DFT results

Within GGA-PBEsol, manganese palladium platinum oxide (MnPd2PtO6) [No. 65] (remark: another spin order may be lower) is found to have a magnetic moment of 3.50 μB per formula unit.

Within MS2, HfAu2 [I4/mmm] is found to have a net magnetic moment of 0.00 μB/formula unit.

Within r²SCAN, intermetallic CaHg2Tl [No. 225] is found to have a total magnetic moment per formula unit of 0.00 μB.

Within r²SCAN, intermetallic Ba6Au3In [No. 38] is found to have a total magnetic moment of 0.00 μB/formula unit.

Within GGA-PBE, SrNiOS [No. 47] (remark: doubtful; another spin order may be lower) is found to have a total magnetic moment of 0.60 μB per formula unit.

Rh2O3(II)-type iron sesquioxide [No. 60] was studied in r2SCAN+U, where its total magnetic moment equals 0.00 μB/formula unit.

Within r²SCAN, lithium yttrium tungsten oxide (LiY9W4O24) [No. 2] is found to have a total spin moment of 0.00 μB per formula unit.

Within r²SCAN, K4Au2O [P-62m] is found to have a total magnetic moment per formula unit of 0.00 μB.

Ca2ZnGaAsO3 [No. 129] was studied in r²SCAN, where its magnetic moment equals 0.00 μB/formula unit.

Within GGA-PBEsol, Ti2NbVO8 [Pmmm] (remark: another spin order may be lower) is found to have a net moment of 1.62 μB/formula unit.

intermetallic Fe10BeZn [No. 123] was studied in r²SCAN, where its net moment equals 25.96 μB/formula unit.

intermetallic EuIrCuZn [No. 160] was studied in PBEsol+SOC (remark: another spin order may be lower), where its net moment equals 6.78 μB/formula unit.

vanadium(IV) oxide (VO2) [No. 63] was studied in r²SCAN (remark: other calculations of this phase find no net moment), where its net moment equals 1.00 μB/formula unit.

Within GGA-PBEsol, intermetallic Co3Au2AgPb2 [No. 38] (remark: another spin order may be lower) is found to have a magnetic moment per formula unit of 4.85 μB.

MnSe2I12 [No. 12] was studied in r2SCAN+U+rVV10, where its total magnetic moment per formula unit equals 4.5 μB.

Within r²SCAN, aluminium orthoborate (AlBO3) [No. 12] is found to have a magnetic moment of 0.00 μB per formula unit.

Within r²SCAN, intermetallic Ca2Pd3Cu [No. 166] is found to have a magnetic moment per formula unit of 0.00 μB.

double perovskite Ba2ScTaO6 [Fm-3m] was studied in r²SCAN, where its magnetic moment equals 0.00 μB per formula unit.

Within optB86b-vdW, SnAsTe3 [No. 160] is found to have a total spin moment per formula unit of 0.00 μB.

MnSn2O2Cl2 [No. 12] was studied in vdW-DF-cx (remark: not the ground state), where its magnetic moment per formula unit equals 5.00 μB.

Within r²SCAN, intermetallic Nb6Cu4Ga3 [No. 19] is found to have a net magnetic moment of 0.00 μB/formula unit.

intermetallic CoGa3 [No. 136] was studied in r²SCAN, where its net magnetic moment equals 0.00 μB per formula unit.

Within r²SCAN, tungsten manganese boride (W2Mn3B5) [No. 38] is found to have a net moment per formula unit of 7.71 μB.

strontium copper iodide (Sr2CuI6) [No. 12] was studied in HSE (remark: another spin order may be lower), where its magnetic moment equals 1.00 μB per formula unit.

intermetallic CsRbNi12In14 [No. 164] was studied in r2SCAN+rVV10, where its magnetic moment per formula unit equals 0.00 μB.

thallium lead aluminum sulfide (Tl3PbAl7S13) [No. 161] was studied in r²SCAN, where its net moment per formula unit equals 0.00 μB.

BaMnCuAsTe [No. 129] was studied in r2SCAN+rVV10, where its magnetic moment equals 0.00 μB/formula unit.

barium lanthanum iron oxide (Ba2LaFe3O9) [No. 164] was studied in SCAN (remark: other calculations of this phase find no net moment), where its total magnetic moment per formula unit equals 11.75 μB.

Within r²SCAN, KNaBi2Ti4O12 [No. 146] is found to have a total spin moment of 0.00 μB per formula unit.

Within r²SCAN, SrMn2P2 [Fmmm] (remark: another spin order may be lower) is found to have a total magnetic moment of 4.19 μB/formula unit.

Yb2Si5N8 [No. 9] was studied in r²SCAN, where its total magnetic moment equals 0.00 μB/formula unit.

Within r²SCAN, potassium zinc sulfide (K2ZnS2) [No. 72] is found to have a magnetic moment per formula unit of 0.00 μB.